DFT results

Task: estimate the r2SCAN+rVV10 result for C14H11ClN2O4S [P21].
Answer: cell volume per atom 10.1 Å³ per atom